First-principles data

With DFT-PBEsol, we obtain for In₂PdY (Cmcm) (wavelength: 633, thickness: 10) an average 700–1350 nm optical absorption per particle volume for a small spherical nanoparticle in water of 5.3 μm² per μm³ and an average interband ε_2 from 800 to 2500 nm of 33.3.
With DFT-PBE, we obtain for H₃B₇O₉ (P1) a density of 0.79 g/cm^3, a signed distance to the hull of all other phases (positive above) of 22 meV atom⁻¹ and a cohesive energy of 6.00 eV atom⁻¹.
With r2SCAN+rVV10, we obtain for Cu2ZnSiSe4 (I-4) an elastic shear modulus of 32 GPa and a Young's modulus of elasticity of 83 GPa.
Calculations on Ag₂O (P3̄m1) (cell parameters taken from Ti₂O) with DFT-PBE yield an electronic density of states near the Fermi level (within about 0.2 eV) of 0.520 states/eV per atom and a mean Fermi velocity ⟨v_F⟩ of 4.673 10⁵ m/s.
With DFT-HSE06, we obtain for AgCa₂NaSb₂ (P2₁/m) an average volume per atom of 27.1 A^3/atom.
With DFT-PBEsol, we obtain for TaSbO₅ (Pmc2₁) a lowest zone-centre optic mode frequency (negative when imaginary) of 22.94 cm⁻¹.
With DFT-PBE, we obtain for GaNi₂Mg (Fm3̄m) a net magnetic moment μ of 0.00 μB/atom.
Calculations on SnHfS₄ (I4̄) with DFT-PBE (remark: doubtful: it relaxed to a cell whose proportions differ from the given one's by over 8%) yield a calculated lowest direct bandgap of 1.639 eV.
Calculations on ZrBaB₂O₆ (Pmn2₁) with DFT-r2SCAN yield a high-frequency dielectric constant of 3.26, a frequency of the lowest-lying optic mode at the zone centre of -40 cm⁻¹ and a maximum zone-center phonon frequency with LO-TO splitting of 1480 cm⁻¹.
Calculations on TiSi2C3 (I-4m2) (+1% biaxial strain in the (001) plane) with GLLB-SC yield a calculated VBM–CBM gap of 1.77 eV.
Calculations on Al₂CO (Pna2₁) with PBEsol, Reuss's bound at 300 K yield a Reuss lower bound on the bulk modulus at T = 300 K from GGA-PBEsol of 151.9 GPa.
Calculations on InAlO3 (R3m) (+2.4% biaxial strain in the (0001) plane) with DFT-HSE06 yield a calculated lowest direct bandgap of 3.894 eV.
Calculations on chalcopyrite GaLiTe₂ (P = 0.5 GPa) with DFT-PBEsol yield a single-crystal elastic constant C13 of 28.13 GPa, a single-crystal elastic constant C33 of 43.62 GPa, a single-crystal elastic constant C44 of 18.33 GPa, a VRH Poisson's ratio of 0.328, a longitudinal acoustic velocity (polycrystalline average) of 3.173 km/s and a polycrystalline transverse sound velocity of 1.605 km/s.
Calculations on CoMnOS (Cm) (uniaxial strain ε = +1% along [010]) with DFT-PBE yield a largest single-site spin moment (m_max) of 4.074 Bohr magnetons, an E(ε) − E(0) of 0.423 meV atom⁻¹ and a uniaxial normal stress (compression negative) of 0.911 GPa.
With DFT-r2SCAN, we obtain for SnLa₂S₅ (Pbam) a density of 5.07 g/cm^3 and a cohesive energy of 5.02 eV atom⁻¹.
With r2SCAN+D4, we obtain for HgLuSeI (Cmcm) a net magnetic moment μ of 0.00 μB/atom.
With DFT-HSE06, we obtain for TiRhLiO₄ (Imma) a calculated minimum vertical gap between the valence and conduction bands of 2.76 eV.
Calculations on AuPd₂Mn₄Ti₂ (I4/mmm) with DFT-r2SCAN yield a ΔH_f of -0.38 eV atom⁻¹.
Calculations on Bi₅Hg₂Li₃Na₂ (I4mm) with r2SCAN+rVV10 yield a solar absorptance α_s (flat surface) of 23 %, a plasmonic quality factor −ε_1/ε_2 at 633 nm of 2.07, a reflectivity R(λ = 633 nm) of 72 %, a luminous transmittance in daylight (10 nm film) of 47 % and an absolute reflectance anisotropy between polarizations at 633 nm of 58 points.
Calculations on TaRuNa₂O₆ (P2₁/c) with DFT-r2SCAN yield a density of 6.29 g/cm^3 and a cohesive energy of 5.48 eV atom⁻¹.
Calculations on GaGeTe (R3̄m) (temperature: 600, doping: 20) with DFT-r2SCAN yield a two-signed Seebeck coefficient at 600 K of 192 μV/K.
With DFT-r2SCAN, we obtain for Zn₃Pd₂Ca (P6/mmm) a bulk modulus K of 97 GPa.
With PBE0, we obtain for BaLiCl₃ (Imma) a calculated minimum vertical gap between the valence and conduction bands of 6.82 eV and a density of 3.45 g/cm^3.
With SevenNet-l3i5 (machine-learned potential), we obtain for CuZn2O3 (I4/mmm) a single-crystal elastic constant C44 of 69.14 GPa, a VRH Poisson's ratio of 0.370, a longitudinal acoustic velocity (polycrystalline average) of 5.977 km/s, a polycrystalline transverse sound velocity of 2.717 km/s and a Debye characteristic temperature from elastic data of 424.8 K.